Computed values

tetragonal As7 Ga6 In1 in I-4m2, no. 119
functional: DD-r2SCANH
calculated largest eigenvalue gap in the neighborhood of the Fermi level: 1.124 eV
calculated highest occupied to lowest unoccupied eigenvalue gap: 1.124 eV

brannerite-type CuV₂O₆ in C2/m, no. 12
functional: r²SCAN
m*_DOS (electrons): 22 m0
conduction-band effective DOS at 300 K: 2.6e+21 per cm³
spacing of the two lowest conduction bands in the spin channel of the CBM: 1.09 eV
mh: 6.8 m0
density of states effective mass of holes: 6.6 m0
effective density of states in the valence band at 300 K: 4.2e+20 per cm³